Computed values

| Crystal | Space group | Theory | Colour CIELAB (L*) | Colour CIELAB (a*) | Colour CIELAB (b*) | Colour CIELAB (C*) |
|---|---|---|---|---|---|---|
| SrPd2AsH | Cmcm, no. 63 | r2SCAN | 64 | 3 | -1 | 3 |
| Sn2AsS | R-3m, no. 166 | r2SCAN | 86 | -2 | 2 | 2 |
| La3MoC3 | Cmcm, no. 63 | r2SCAN | 72 | -1 | 2 | 3 |
| U3Si2C2 | I4/mmm, no. 139 | r2SCAN | 78 | -1 | 6 | 7 |